First-principles data

Within r²SCAN with HSE06 band edges, B-site Be (Be$_\text{B}$) in orthorhombic Ba$_4$B$_2$ON$_4$ (Cmce, orthorhombic) (remark: further charges may be stable) is found to have a (0/1-) CTL above the VBM of 1.06 eV and a (0/1-) CTL below the CBM of 2.95 eV.

Within r²SCAN+rVV10 with HSE06 band edges, antisite Rb on the Dy sublattice (Rb$_\text{Dy}$) in rhombohedral RbDyS$_2$ (R$\bar{3}$m, rhombohedral) (remark: further charges may be stable; 4f levels left out) is found to have a (1-/2-) CTL above the VBM of 1.02 eV and a (1-/2-) CTL below the CBM of 2.17 eV.

Within r2SCAN, Sc on Si's site next to interstitial C in 4H-SiC (P63mc) is found to have a (1+/0) CTL above the VBM of 1.21 eV, a (0/1-) CTL above the VBM of 1.69 eV and a (1-/2-) CTL above the VBM of 2.29 eV.

A vacancy on the Ga sublattice (V$_\text{Ga}$) in rhombohedral MgGa$_2$Se$_2$S$_2$ (R$\bar{3}$m, rhombohedral) was studied in HSE06, where its (2+/1+) CTL above the VBM equals 0.00 eV, its (2+/1+) CTL below the CBM equals 2.38 eV, its (1+/1-) CTL above the VBM equals 1.17 eV, its (1+/1-) CTL below the CBM equals 1.21 eV, its (1-/3-) CTL above the VBM equals 2.00 eV and its (1-/3-) CTL below the CBM equals 0.38 eV.

Vanadium-site Si (Si$_\text{V}$) in rhombohedral BaZn$_3$V$_2$O$_8$(OH)$_2$ (R$\bar{3}$m, rhombohedral) was studied in r²SCAN with HSE06 band edges (remark: By its imaginary polar vibration the perfect crystal would distort at 0 K, and these numbers are for the undistorted form), where its (0/1-) CTL above the VBM equals 1.21 eV and its (0/1-) CTL below the CBM equals 3.45 eV.